Computed values

formula	space group	case	method	remark	lowest stable charge [e]
baddeleyite-type hafnium(IV) oxide	-	Ba–H defect pair (Ba_{Hf}–H_{i})	hybrid DFT (HSE06)	shallow levels aren't counted	-3
hexagonal La2O3	P-3m1	Ge on La's site next to Zr on La's site	hybrid DFT (HSE06)	shallow levels aren't counted	-2
zinc-blende gallium monoarsenide	F-43m	N–Se defect pair (N_{As}–Se_{As})	hybrid DFT (HSE06)	the host may rearrange around N_As–Se_As(-1); shallow levels aren't counted	-1
α-aluminum(III) oxide	-	C–Cl defect pair (C_{Al}–Cl_{O})	hybrid DFT (HSE06)	C_Al–Cl_O(-4) can rearrange into a lower defect; C_Al–Cl_O(-4) has rearranged away from the named sites; C_Al–Cl_O(-4) may not be converged; C_Al–Cl_O can rearrange into a lower defect; shallow levels aren't counted	-4
zinc-blende Si0.5Ge0.5	F-43m	Sn–H defect pair (Sn_{Ge}–H_{i}), compositionally ordered alloy	hybrid DFT (HSE06)	shallow levels aren't counted	-1
indium gallium zinc oxide	P2/m	Al–vacancy defect pair (Al_{Ga}–V_{In}), compositionally ordered alloy	hybrid DFT (HSE06)	Al_Ga–v_In can rearrange into a lower defect; shallow levels aren't counted	-3
zinc-blende ZnS	F-43m	Cl–Cl defect pair (Cl_{S}–Cl_{S})	hybrid DFT (HSE06)	the host may rearrange around Cl_S–Cl_S(0); shallow levels aren't counted	0
zinc-blende indium monophosphide	F-43m	Cd–Zn defect pair (Cd_{In}–Zn_{In})	hybrid DFT (HSE06)	shallow levels aren't counted	-2